Computed values

Cu₃PSe₄ in No. 31, Br interstitial (Brᵢ)
functional: the study of a defect (r2SCAN, against HSE06's band edges)
ΔHf of the defect at EF = E_VBM + Eg/2 in its most favorable growth limit: 2.83 eV
ΔEf of the interstitial (EF at mid-gap, μ of the pure element): 1.75 eV

Ag2CdSiTeSe3 in Cm, interstitial H
functional: the study of a defect (r2SCAN+rVV10, against HSE06's band edges)
ΔHf of the defect at EF = E_VBM + Eg/2 in its most favorable growth limit: 1.57 eV